Calculated properties

Q: What does r²SCAN+rVV10 give for La$_2$PdAg$_2$Bi$_4$ in #129?
A: The density is 10.04 g/cm³, the energy above competing phases is 20 meV/atom, the cohesive energy is 3.93 eV/atom and the states at Fermi level is 0.46 per eV per atom.

Q: What does r2SCAN give for LuCuMg$_3$S$_5$ in #63?
A: The density is 4.35 g/cm³, the energy above competing phases is 64 meV/atom and the cohesive energy is 4.38 eV/atom.

Task: estimate the r2SCAN result for YGeO$_3$ in #92 (no spin).
Answer: density 5.10 g/cm³ and cohesive energy 6.08 eV/atom

Q: What does HSE06 give for ordered Al$_{0.5}$Ga$_{0.5}$N in #156 (1 + 1 superlattice)?
A: The density is 4.780 g/cm³, the mean distance to the nearest neighbour is 1.902 Å, the lattice constant a is 3.138 Å, the lattice constant c is 5.079 Å, the mean distance from Ga to its 4 nearest neighbours is 1.935 Å and the mean distance from Al to its 4 nearest neighbours is 1.898 Å.

Task: estimate the r2SCAN result for Re$_2$IrB$_6$ in #189.
Answer: density 12.75 g/cm³, energy above competing phases 13 meV/atom, cohesive energy 6.95 eV/atom and states at Fermi level 0.20 per eV per atom

Task: estimate the r²SCAN+rVV10 result for TlGaTe$_2$ in #140.
Answer: density 7.14 g/cm³, energy above competing phases -75 meV/atom and cohesive energy 3.02 eV/atom

Q: What does r²SCAN+rVV10 give for amorphous Hf85Si10Ta5 oxide (remark: a learned potential made the glass)?
A: The density is 8.908 g/cm³, the Young's modulus is 152.474 GPa, the mean coordination of the cations is 6.217, the mean bond length is 2.071 Å and the formation energy is -3.613 eV/atom.

Q: What does r2SCAN give for Sr2OTe in P4/nmm?
A: The density is 4.23 g/cm³, the energy above competing phases is 255 meV/atom and the cohesive energy is 4.43 eV/atom.

Q: What does r²SCAN+rVV10 give for amorphous Al68P14Si11B7 oxide (remark: a learned potential made the glass)?
A: The density is 2.781 g/cm³, the Young's modulus is 102.703 GPa, the mean coordination of the cations is 4.244, the mean bond length is 1.724 Å and the formation energy is -3.001 eV/atom.

Q: What does r2SCAN give for HfWO$_4$ in #65?
A: The density is 9.80 g/cm³, the energy above competing phases is 193 meV/atom and the cohesive energy is 7.05 eV/atom.

Q: What does r2SCAN give for Ra$_2$RhH$_6$ in #225?
A: The density is 6.60 g/cm³, the energy above competing phases is -18 meV/atom, the cohesive energy is 3.06 eV/atom and the states at Fermi level is 0.15 per eV per atom.

Task: estimate the r2SCAN result for Ta$_5$Ga$_2$Si in #140.
Answer: density 13.63 g/cm³, energy above competing phases 33 meV/atom, cohesive energy 6.66 eV/atom and states at Fermi level 0.40 per eV per atom

Q: What does r²SCAN+rVV10 give for Si$_2$TeS$_2$ in #9?
A: The density is 2.73 g/cm³, the energy above competing phases is 317 meV/atom and the cohesive energy is 3.83 eV/atom.

Task: estimate the r2SCAN result for BaZn$_4$O$_5$ in #4.
Answer: density 5.84 g/cm³, energy above competing phases 29 meV/atom and cohesive energy 4.05 eV/atom

Task: estimate the r2SCAN result for BaLu2O4 in Pnma.
Answer: density 8.82 g/cm³, energy above competing phases -1 meV/atom and cohesive energy 6.73 eV/atom

Q: What does r2SCAN give for MoZnAl2 in I-4m2?
A: The density is 6.17 g/cm³, the energy above competing phases is -16 meV/atom, the cohesive energy is 3.87 eV/atom and the states at Fermi level is 0.06 per eV per atom.

Q: What does r²SCAN+rVV10 give for CrZn$_3$P$_4$ in #14?
A: The density is 4.53 g/cm³, the energy above competing phases is 158 meV/atom, the cohesive energy is 3.07 eV/atom and the states at Fermi level is 0.10 per eV per atom.

Task: estimate the r²SCAN+rVV10 result for CuAlI$_4$ in #112.
Answer: density 4.70 g/cm³, energy above competing phases -23 meV/atom and cohesive energy 2.86 eV/atom

Q: What does r2SCAN give for Sr2Zn2SiN4 in P21/c?
A: The density is 5.15 g/cm³, the energy above competing phases is 10 meV/atom and the cohesive energy is 4.22 eV/atom.

Task: estimate the r2SCAN result for Sr$_{16}$W$_8$O$_{39}$S in #1.
Answer: density 6.38 g/cm³, energy above competing phases 42 meV/atom and cohesive energy 6.13 eV/atom

Q: What does r2SCAN give for Cu$_2$MoO$_6$ in #2?
A: The density is 4.13 g/cm³, the energy above competing phases is 48 meV/atom and the cohesive energy is 4.61 eV/atom.

Task: estimate the r2SCAN result for RuRh$_2$ in #139.
Answer: density 12.45 g/cm³, energy above competing phases 9 meV/atom, cohesive energy 5.72 eV/atom and states at Fermi level 0.93 per eV per atom

Q: What does r²SCAN+rVV10 give for CuSe in P21/c?
A: The density is 6.35 g/cm³, the energy above competing phases is 104 meV/atom and the cohesive energy is 3.50 eV/atom.
Experimentally, CuSe (P63/mmc) has a cohesive energy of 603 kJ/mol (heats of formation). Experimentally, CuSe (klockmannite (α), P63/mmc) has a density of 5.99 g/cm³.

Task: estimate the r2SCAN result for Mg7Ga2Al2 in C2/m.
Answer: density 2.71 g/cm³